| compound | space group | theory | remark | result |
|---|---|---|---|---|
| wurtzite HgSe | P63mc | PBE+D3(BJ) | - | volume of the conventional unit cell 117.8 Å³; number of formula units Z 2 |
| alpha-germanium telluride | R3m | vdW-DF3-opt2 | - | volume of the conventional unit cell (hexagonal axes) 164.3 Å³; number of atoms in the cell 6 |
| Fe$_{5}$Ge$_{3}$ | Im$\bar{3}$m | r²SCAN | doubtful | volume of the conventional unit cell 197.3 Å³; number of atoms in the cell 16; volume per atom 12.33 Å³ |
| wurtzite zinc selenide | - | GGA-PBEsol | - | volume of the conventional unit cell 89.69 Å³; number of formula units Z 2 |
| Au$_{5}$SbZr | P4/mmm | r2SCAN+SOC | - | volume of the conventional unit cell (7 atoms) 142.1 Å³ |
| Mg2LaPtGa | I4mm | r²SCAN | - | volume of the conventional unit cell 221.3 Å³; number of atoms in the cell 10; volume per atom 22.13 Å³ |
| halite (sodium chloride) | - | PBE+D3 | - | volume of the conventional unit cell (Z = 4) 183.4 Å³; volume per atom 22.92 Å³ |
| YPdBC | P4/nmm | r²SCAN | - | volume of the conventional unit cell (8 atoms) 108.6 Å³ |